Calculated properties

Calculations on the AlSe bilayer with r2SCAN+rVV10 yield an out-of-plane interlayer stiffness of 39.6 GPa/nm, an interlayer shear force constant per unit area of 10.2 GPa/nm and an interlayer gap between outermost atomic planes of 3.367 Å.
Calculations on the NbTe2 bilayer with r2SCAN+rVV10 yield an out-of-plane interlayer stiffness of 75.6 GPa/nm, an interlayer shear force constant per unit area of 29.8 GPa/nm and an interlayer gap between outermost atomic planes of 2.687 Å.
With r2SCAN+rVV10, we obtain for the Ta2Se bilayer an out-of-plane interlayer stiffness of 72.3 GPa/nm, an interlayer shear force constant per unit area of 32.9 GPa/nm and an interlayer gap between outermost atomic planes of 2.776 Å.